With r2SCAN+rVV10, we obtain for Sr2Y2Bi2P (I4/mmm, tetragonal) a plasma frequency of 2.39 eV, a rms Fermi velocity of 3.40 ×10⁵ m/s, a resistivity times mean free path of 33.0 ×10⁻¹⁶ Ω m², a lowest plasma frequency of 0.98 eV, a highest plasma frequency of 2.84 eV and a resistivity times mean free path along best axis of 23.8 ×10⁻¹⁶ Ω m².

Calculations on Hf3NbSn2C2 (P3m1, trigonal) with r²SCAN yield a plasma frequency of 4.58 eV, a rms Fermi velocity of 5.40 ×10⁵ m/s, a resistivity times mean free path of 15.1 ×10⁻¹⁶ Ω m², a lowest plasma frequency of 2.98 eV, a highest plasma frequency of 5.19 eV and a resistivity times mean free path along best axis of 11.9 ×10⁻¹⁶ Ω m².

With r²SCAN, we obtain for CaYZnAl (P4mm, tetragonal) a plasma frequency of 3.95 eV, a rms Fermi velocity of 5.72 ×10⁵ m/s, a resistivity times mean free path of 18.9 ×10⁻¹⁶ Ω m², a lowest plasma frequency of 3.60 eV, a highest plasma frequency of 4.11 eV and a resistivity times mean free path along best axis of 17.3 ×10⁻¹⁶ Ω m².

With r²SCAN, we obtain for Y2Ni5Pt5 (Pmmm, orthorhombic) a plasma frequency of 4.32 eV, a rms Fermi velocity of 4.07 ×10⁵ m/s, a resistivity times mean free path of 12.4 ×10⁻¹⁶ Ω m², a lowest plasma frequency of 3.72 eV, a highest plasma frequency of 5.06 eV and a resistivity times mean free path along best axis of 9.27 ×10⁻¹⁶ Ω m².

Calculations on RhV3S8 (C2) with r2SCAN+rVV10 yield a plasma frequency of 0.17 eV, a rms Fermi velocity of 1.28 ×10⁵ m/s, a lowest plasma frequency of 0.07 eV, a highest plasma frequency of 0.24 eV and a spin polarisation of current of 100 %.

With r²SCAN, we obtain for Ca3YS4 (Cmmm, orthorhombic) a plasma frequency of 3.58 eV, a rms Fermi velocity of 6.99 ×10⁵ m/s, a resistivity times mean free path of 27.1 ×10⁻¹⁶ Ω m², a lowest plasma frequency of 3.33 eV, a highest plasma frequency of 3.82 eV and a resistivity times mean free path along best axis of 24.6 ×10⁻¹⁶ Ω m².

Calculations on Bi2PtO4 (P4/ncc, tetragonal) with r²SCAN yield a plasma frequency of 1.57 eV, a rms Fermi velocity of 2.97 ×10⁵ m/s, a resistivity times mean free path of 63.0 ×10⁻¹⁶ Ω m², a lowest plasma frequency of 1.01 eV, a highest plasma frequency of 2.31 eV and a resistivity times mean free path along best axis of 30.7 ×10⁻¹⁶ Ω m².

With r²SCAN, we obtain for ZrCuGeP (P4/nmm, tetragonal) a plasma frequency of 2.99 eV, a rms Fermi velocity of 6.90 ×10⁵ m/s, a resistivity times mean free path of 39.7 ×10⁻¹⁶ Ω m², a lowest plasma frequency of 1.88 eV, a highest plasma frequency of 3.42 eV and a resistivity times mean free path along best axis of 31.9 ×10⁻¹⁶ Ω m².